| Crystal | Symmetry | Method | Result |
|---|---|---|---|
| In₂AsPS₆ | Pmmm, orthorhombic | DFT (PBEsol) | cell volume V (Z = 2) 464.4 Å³ |
| SnNiPF | P4/mmm, tetragonal | CHGNet 0.3.0 (machine-learned potential) | cell volume V 67.88 Å³; number of formula units Z 1 |
| CsRh3PbTe2 | R-3m | r2SCAN meta-GGA | cell volume V (hexagonal axes, 21 atoms) 664.6 Å³ |
| InGe₂S | P3̄m1, trigonal | r2SCAN+rVV10 | cell volume V (8 atoms) 197.0 Å³ |
| LaCu₂Zn₂B | P4/mmm, tetragonal | AM05 | cell volume V (6 atoms) 92.35 Å³; volume per atom 15.39 Å³ |
| VRe₈ | I4/mmm, tetragonal | vdW-DF2 | cell volume V 282.8 Å³; number of atoms in the cell 18 |
| LiNiCrF₆ | P4₂nm, tetragonal | DFT (PBE) | cell volume V 199.3 Å³; number of formula units Z 2 |
| Ti₃Ru | Immm, orthorhombic | DFT-LDA | cell volume V 117.8 Å³; number of formula units Z 2 |